First-principles data

- orthorhombic TmAu₃ [No. 59]: MACE-MPA-0 (a learned potential that was trained on PBE), at its own relaxed structure and not DFT's unit cell volume 157.4 Å³, number of formula units Z 2
- face-centered tetragonal indium: PBEsol unit cell volume (2 atoms) 51.16 Å³, volume per atom 25.58 Å³